DFT results

[HSE06 hybrid DFT] amorphous GeO2, Gd on Ge's site, mean over sites (remark: this method missed its lab check; a learned potential made the glass): vertical charge transition level above the VBM, charge 0 to -1 = 4.22 eV, E_CBM − ε_vert(0→-1) = 1.00 eV, vertical charge transition level above the VBM, charge -1 to 0 = 0.75 eV, E_CBM − ε_vert(-1→0) = 4.48 eV
[HSE06 hybrid DFT] amorphous ZrO2, interstitial Br, mean over sites (remark: this method missed its lab check; a learned potential made the glass): vertical charge transition level above the VBM, charge 0 to +1 = 0.17 eV, E_CBM − ε_vert(0→+1) = 4.98 eV, vertical charge transition level above the VBM, charge 0 to -1 = 3.11 eV, E_CBM − ε_vert(0→-1) = 2.09 eV